When CoPd3GeSi3 (Pm) is calculated with PET-OMat-S (machine-learned potential), the unit-cell volume (Z = 1) is 116.4 Å³.
We ran r2SCANh on Cu<sub>23</sub>ZnAs<sub>7</sub>PoS<sub>32</sub> (Cm, No. 8) and found that its volume of the unit cell is 2364 Å³ and its number of atoms in the cell is 128.
We ran r2SCAN on HfRh<sub>4</sub>Zn<sub>2</sub>In (P4/mmm, No. 123) and found that its cell volume (8 atoms) is 119.8 Å³ and its volume per atom is 14.97 Å³.
When Mg<sub>2</sub>In<sub>2</sub>O<sub>5</sub> (P6<sub>3</sub>/mmc, No. 194) is calculated with r2SCAN, the volume of the conventional unit cell is 233.1 Å³, the number of formula units Z is 2 and the volume per atom is 12.95 Å³.
When Mg<sub>2</sub>ZnO<sub>3</sub> (I4/mmm, No. 139) is calculated with rigid-ion Morse (force field), the volume of the unit cell (Z = 2) is 112.4 Å³.
When LaWMo<sub>3</sub>N<sub>5</sub> (P4mm, No. 99) is calculated with r2SCAN, the volume of the unit cell is 124.1 Å³ and the number of atoms in the cell is 10.
We ran r2SCAN on Li<sub>2</sub>Mn<sub>2</sub>N<sub>3</sub> (C2/m, No. 12) and found that its volume of the unit cell is 147.3 Å³, its number of formula units Z is 2 and its volume per atom is 10.52 Å³.
We ran PBE on La<sub>2</sub>CoFeO<sub>6</sub> (P4/mmm, No. 123) and found that its cell volume V is 114.6 Å³ and its number of formula units Z is 1.
When GaAs is calculated with PW91, the volume of the unit cell (8 atoms) is 193.3 Å³.
When HfFeHg<sub>4</sub> (F-43m, No. 216) is calculated with mBEEF, the unit-cell volume is 491.3 Å³, the number of formula units Z is 4 and the volume per atom is 20.47 Å³.
We ran SCAN+rVV10 on MgAgZn (I4mm, No. 107) and found that its unit-cell volume is 97.22 Å³ and its number of atoms in the cell is 6.
When SrCaFeTaO<sub>6</sub> (F-43m, No. 216) is calculated with PBEsol, the volume of the unit cell (40 atoms) is 486.6 Å³ and the volume per atom is 12.16 Å³.